r²SCAN predicts that ZnS in R3m has a cell volume (hexagonal axes) of 469.8 Å³ and a number of formula units Z of 12.